{"compound": "rhombohedral BiAg3Rb2CsSb", "space_group": "No. 160", "method": "PBEsol+D3(BJ)", "remark": "doubtful: it includes the strain energy of another functional's geometry", "ΔE_mix vs. R-3m CsRb2Ag3Bi2 and R-3m CsRb2Ag3Sb2 [meV atom⁻¹]": 1.065}